DFT results

Phosphorus on the zinc site in ZnSr$_2$P$_2$ (space group Ibam) was studied in r²SCAN+rVV10 with HSE06 band edges (remark: further charges may be stable), where its unpaired electrons (charge +3) equals 0.00, its unpaired electrons (charge +1) equals 0.00, its unpaired electrons (charge 0) equals 1 and its unpaired electrons (charge -1) equals 0.00.
Within r²SCAN+rVV10 with HSE06 band edges, zinc on the tellurium site in ZnMgTe$_2$ (space group I$\bar{4}$2d) is found to have a unpaired electrons (charge +2) of 0.00, a unpaired electrons (charge +1) of 1, a unpaired electrons (charge 0) of 0.00, a unpaired electrons (charge -1) of 1 and a unpaired electrons (charge -2) of 0.00.
Within r²SCAN+rVV10 with HSE06 band edges, a vacant selenium site in Ga$_3$Cu$_3$Te$_4$Se$_2$ (space group C2) (Wyck. 2a, frac. coords. 0 0.25 0) (remark: further charges may be stable) is found to have a unpaired electrons (charge 0) of 0.00, a unpaired electrons (charge -1) of 1 and a unpaired electrons (charge -2) of 0.00.
Within r²SCAN with HSE06 band edges, interstitial O in delafossite CuScO2 (space group R-3m) is found to have a unpaired electrons (charge +1) of 1, a unpaired electrons (charge 0) of 2, a unpaired electrons (charge -1) of 1 and a unpaired electrons (charge -2) of 0.00.
Within r²SCAN with HSE06 band edges, a nitrogen atom occupying an oxygen lattice site in Sr$_6$YRhB$_6$O$_{18}$ (space group R$\bar{3}$) (18f lattice site located at 0.04, 0.16, 0.39) is found to have a unpaired electrons (charge +1) of 0.00, a unpaired electrons (charge 0) of 1 and a unpaired electrons (charge -1) of 0.00.
Ti vacancy in In2TiO5 (space group Pnma) was studied in r²SCAN with HSE06 band edges, where its unpaired electrons (charge -2) equals 0.00 and its unpaired electrons (charge -4) equals 0.00.
Within r²SCAN with HSE06 band edges, Ge on At's site in GeAt4O12 (space group P-1) (site 2i at 0.01 0.72 0.33) is found to have a unpaired electrons (charge +1) of 0.00, a unpaired electrons (charge -1) of 0.00, a unpaired electrons (charge -2) of 1 and a unpaired electrons (charge -3) of 0.00.
Within r²SCAN+rVV10 with HSE06 band edges, As on Si's site in SiSe2 (space group I4/mcm) is found to have a unpaired electrons (charge +1) of 0.00, a unpaired electrons (charge 0) of 1 and a unpaired electrons (charge -1) of 0.00.
Within r²SCAN+rVV10 with HSE06 band edges, K on Ba's site in Ba2SiSe4 (space group P21/m) (site 2e at 0.3 0.25 0.58) (remark: further charges may be stable) is found to have a unpaired electrons (charge 0) of 1 and a unpaired electrons (charge -1) of 0.00.
Within r²SCAN+rVV10 with HSE06 band edges, a silver atom occupying a cadmium lattice site in hexagonal CdCsBr$_3$ is found to have a unpaired electrons (charge 0) of 1 and a unpaired electrons (charge -1) of 0.00.
Within r²SCAN+rVV10 with HSE06 band edges, cesium on the cadmium site in CdErCsTe$_3$ (space group Cmcm) is found to have a unpaired electrons (charge +1) of 0.00, a unpaired electrons (charge 0) of 1 and a unpaired electrons (charge -1) of 0.00.
Within r²SCAN with HSE06 band edges, Ba on Rb's site in Rb2Li2SiO4 (space group P-1) (site 2i at 0.29 0.73 0.02) (remark: further charges may be stable) is found to have a unpaired electrons (charge +1) of 0.00 and a unpaired electrons (charge 0) of 1.
Within r²SCAN with HSE06 band edges, a manganese atom occupying a copper lattice site in ilmenite-type VCuO$_3$ (space group R$\bar{3}$) is found to have a unpaired electrons (charge +1) of 5.
O on F's site in IrF3 (space group R-3c) was studied in r²SCAN with HSE06 band edges, where its unpaired electrons (charge 0) equals 1 and its unpaired electrons (charge -1) equals 0.00.
A lithium atom occupying a calcium lattice site in diopside-type MgCaGe$_2$O$_6$ was studied in r²SCAN with HSE06 band edges, where its unpaired electrons (charge +2) equals 1, its unpaired electrons (charge +1) equals 0.00, its unpaired electrons (charge 0) equals 1 and its unpaired electrons (charge -1) equals 0.00.
A copper atom occupying a zinc lattice site in 8H-ZnS (space group P6$_3$mc) (Wyckoff position 2b at (1/3, 2/3, 0.12)) was studied in r²SCAN with HSE06 band edges, where its unpaired electrons (charge +1) equals 0.00, its unpaired electrons (charge 0) equals 1 and its unpaired electrons (charge -1) equals 0.00.
A fluorine atom occupying an oxygen lattice site in PdNa$_2$O$_2$ (space group Immm) was studied in r²SCAN with HSE06 band edges, where its unpaired electrons (charge +1) equals 0.00, its unpaired electrons (charge 0) equals 1 and its unpaired electrons (charge -1) equals 0.00.
Within r²SCAN with HSE06 band edges, a fluorine atom occupying an oxygen lattice site in barite-type SrSO$_4$ (4c lattice site at (0.2, 0.25, 0.54) in reduced coordinates) is found to have a unpaired electrons (charge +1) of 0.00, a unpaired electrons (charge 0) of 1 and a unpaired electrons (charge -1) of 0.00.
Gallium on the lanthanum site in GaLa$_2$N$_3$ (space group C2/c) (8f lattice site located at 0.24, 0.21, 0.85) was studied in r²SCAN with HSE06 band edges, where its unpaired electrons (charge +1) equals 1, its unpaired electrons (charge 0) equals 0.00, its unpaired electrons (charge -1) equals 1 and its unpaired electrons (charge -2) equals 0.00.
Within r²SCAN+rVV10 with HSE06 band edges, Ge on Al's site in Sr2AlGeP (space group P21/m) is found to have a unpaired electrons (charge +1) of 0.00 and a unpaired electrons (charge 0) of 1.
A vacant beryllium site in BeO (space group P4$_2$/mnm) was studied in r²SCAN with HSE06 band edges, where its unpaired electrons (charge -1) equals 1 and its unpaired electrons (charge -2) equals 0.00.
A potassium atom occupying a barium lattice site in PdBaTeO$_6$ (space group P312) was studied in r²SCAN with HSE06 band edges (remark: further charges may be stable), where its unpaired electrons (charge 0) equals 1 and its unpaired electrons (charge -1) equals 0.00.
Within r²SCAN with HSE06 band edges, interstitial yttrium in VYO$_4$ (space group Cmcm) (remark: further charges may be stable) is found to have a unpaired electrons (charge +3) of 0.00, a unpaired electrons (charge +2) of 1 and a unpaired electrons (charge +1) of 2.
Within r²SCAN with HSE06 band edges, a carbon atom occupying a nitrogen lattice site in NbSr$_2$N$_3$ (space group C2/c) (crystallographic site 4e, x/a = 0, y/b = 0.59, z/c = 0.25) is found to have a unpaired electrons (charge +2) of 1, a unpaired electrons (charge +1) of 0.00 and a unpaired electrons (charge -1) of 0.00.